Simulation summary

formula & space group & theory & remark & magnetic moment [μB/formula unit] \\
\hline
Cs2B4C5N3 & R-3m & r2SCAN+rVV10 & - & 0.00 \\
KBiTc2O6 & R3 & HSE06+D3 & - & 0.00 \\
Fr2RbAmCl6 & Fm-3m & r2SCAN+rVV10 & - & 6.0 \\
TiW2AlCo8 & P3m1 & rev-vdW-DF2 & another spin order may be lower & 2.97 \\
LuYIr8B8 & P-4m2 & r²SCAN & - & 0.00 \\
BaY2PtO5 & P4/mbm & r²SCAN & - & 0.00 \\
LiNi6Ge4 & R-3m & PBE & - & 0.00 \\
K2VMnF6 & Fm-3m & LDA & - & 2.0 \\
Li2Ni7Ga3 & Fmmm & r²SCAN & - & 0.00 \\
CoNi & P-6m2 & OFR2 & - & 2.36 \\
Sc8Ag2Zn & C2/m & r²SCAN & - & 0.00 \\
Pb2NbRuO6 & P4/mmm & PBE & another spin order may be lower & 1.09 \\
FeBr2 & P42/mnm & r²SCAN & not the ground state & 4.00 \\
Ba2GeSe4 & P21/m & r²SCAN & - & 0.00 \\
Mn2Se3 & R-3m & r²SCAN & - & 8.0 \\
TmFeO3 & Pnma & BLYP & in its own antiferromagnetic order; 4f moments left out & 0.00 \\